[HSE06 + SOC] GaAs/Ga0.75In0.25As interface, (001) orientation, at the in-plane lattice constant of GaAs: electron barrier from the first layer into the second = -0.244 eV, hole barrier from the first layer into the second = -0.110 eV, theoretical first layer's gap = 1.30 eV, theoretical second layer's gap = 0.950 eV
[MACE-MPA-0 (machine-learned potential)] tetragonal MoPt2Cu in #139: formation energy = -0.21 eV/atom
[DFT (r2SCAN)] monoclinic PbMg2ZnSe4 in #6: mean electron effective mass = 0.31 m_e
[r2SCAN+D3(BJ)] orthorhombic BrF5 in #36 (remark: doubtful: two programs disagree under rev-vdW-DF2): hole mass (harmonic mean over directions) = 1.862 m_e
[DFT (r2SCAN)] KSc(SeO4)2 in C2/m: hole mass (along b) = 2.2 m_e, hole mass (at 18° from [10−1]) = 2.8 m_e
[DFT (r2SCAN)] orthorhombic Y3Mg3Zn8 in #71: absorption of a small sphere in water (400 to 700 nm) = 20 μm²/μm³, absorption of a small sphere in water (700 to 1350 nm) = 4.1 μm²/μm³
[DFT (r2SCAN)] Li2TlIO6 in R3: nearest neighbours (I–O) = 1.87 Å, nearest neighbours (Li–O) = 1.95 Å, nearest neighbours (Tl–O) = 2.19 Å
[DFT (r2SCAN)] orthorhombic In4GaP3Sb2 in #22: lattice constant a = 6.061 Å, lattice constant b = 6.062 Å, lattice constant c = 30.51 Å
[DFT (r2SCAN)] hexagonal Ba2SrGa2Al3 in #194: states at the Fermi level = 0.46 per eV per atom
[HISS+SOC] monoclinic SnZrBr6 in #12, 2D form, 1 monolayer: surface electron affinity = 4.06 eV
[DFT (r2SCAN)] CoNiP in F-43m: volume = 11.5 Å³/atom
[r2SCAN + SOC] monoclinic LiTa3O8 in #15, hole carriers: highest power factor over relaxation time (300 K) = 8.4 ×10¹⁰ W/(m K² s), highest power factor over relaxation time (600 K) = 15 ×10¹⁰ W/(m K² s), highest power factor over relaxation time (900 K) = 17 ×10¹⁰ W/(m K² s)
[DFT (r2SCAN)] cubic Sc2IrCo in #225: volume = 16.2 Å³/atom
[r2SCAN + SOC] CdZn2Se3 in Cc, electrons: highest power factor over relaxation time (300 K) = 1.4 ×10¹⁰ W/(m K² s), highest power factor over relaxation time (600 K) = 3.7 ×10¹⁰ W/(m K² s), highest power factor over relaxation time (900 K) = 6.6 ×10¹⁰ W/(m K² s)
[DFT (r2SCAN)] La3Cu2Sn2 in Immm, (011) surface, ending in half a plane of La over Sn: work function = 3.07 eV
[DFT (r2SCAN)] rhombohedral Ni3Sn2As2 in #166: reflectance (450 nm) = 52 %, reflectance (550 nm) = 58 %, reflectance (633 nm) = 57 %, reflectance (650 nm) = 56 %